quadruple perovskite Fe4Cu3TmO12 (#204) by r²SCAN+U -> ΔE_f -1.56 eV per atom
potassium tetrafluoroiodate (KIF4) (#140) by r2SCAN -> ΔE_f -2.04 eV per atom
Ba2ZnAsBi (#11) by PBEsol -> ΔE_f -0.84 eV per atom
Na3AcO3 (Pm-3m) by r2SCAN -> ΔE_f -2.14 eV per atom
Ni2MgTb2 (#127) by r²SCAN+rVV10 -> ΔE_f -0.34 eV per atom
NiHf2P (#11) by r2SCAN -> ΔE_f -1.04 eV per atom
GaSc2B2 (#187) by r2SCAN -> ΔE_f -0.70 eV per atom
Sb2TeO6 (#41) by LDA (remark: doubtful: it includes the strain energy of another functional's geometry) -> ΔE_f -1.47 eV per atom
CuHfSiP (#129) by PBEsol -> ΔE_f -0.75 eV per atom
C8H16N6O6S2 (#2) by r²SCAN+rVV10 -> ΔE_f -0.50 eV per atom
Al4Co5Ti3 (#25) by PBEsol -> ΔE_f -0.43 eV per atom
C15H12F2O2 (#2) by r²SCAN+rVV10 -> ΔE_f -0.26 eV per atom